Simulation summary

Crystal & Symmetry & Case & Method & Remark & Result & experiment \\
\hline
ScInTe$_{2}$ & R$\bar{3}$m & - & r2SCAN+rVV10 & - & density 5.72 g cm⁻³; formation energy with respect to competing phases 21 meV atom⁻¹; E$_{coh}$ 3.96 eV atom⁻¹; DOS at E$_{F}$ 0.13 per eV per atom & - \\
TlNbOF$_{4}$ & Pbcm & - & r2SCAN+rVV10 & - & density 5.89 g cm⁻³; formation energy with respect to competing phases -9 meV atom⁻¹; E$_{coh}$ 5.19 eV atom⁻¹ & - \\
Sr$_{2}$PdGe$_{2}$O$_{7}$ & C2/c & species: CO2 & r2SCAN meta-GGA & - & negative of the reaction energy for CO$_{2}$ uptake 1.31 eV per molecule; relative mass taken up as CO$_{2}$ in the first step 12.2 % & - \\
SrPd$_{2}$Ag$_{4}$ & I4/mmm & - & r2SCAN meta-GGA & - & density 9.02 g cm⁻³; formation energy with respect to competing phases 57 meV atom⁻¹; DOS at E$_{F}$ 0.30 per eV per atom & - \\
cubic CaF$_{2}$ & - & - & r2SCAN meta-GGA & - & density 3.22 g cm⁻³; formation energy with respect to competing phases -1389 meV atom⁻¹; E$_{coh}$ 5.53 eV atom⁻¹ & density = 3.186 g/cm³ (fluorite, 298 K, natural), cohesive energy = 5.35 eV per atom \\
CsMgCo2O6 & P-1 & - & r2SCAN meta-GGA & the magnetic order is undecided & net magnetization 0.30 μB/atom & - \\
matlockite-type BaFCl & P4/nmm & (100) surface, 8.7 Å film & r2SCAN meta-GGA & - & surface ionization potential (IP) 6.60 eV & - \\
ZrSSe & P3m1 & sheet, 3 layers & PBE+D3(BJ) & doubtful & surface EA 5.23 eV & - \\
LiCaAlN$_{2}$ & P3m1 & - & r2SCAN meta-GGA & - & cell volume per atom 11.1 Å³/atom & - \\
SnGeN$_{2}$ & Ima2 & +1% biaxial strain in the (001) plane & DFT (PBE) & - & computed lowest direct bandgap 1.552 eV & - \\
Co3NiSi8 & Pm-3m & - & DFT (PBEsol) & - & cell volume per atom 12.6 Å³/atom & - \\
RbGaSiO4 & P63 & - & DFT (PBE) & - & computed minimum vertical gap between the valence and conduction bands 3.96 eV & - \\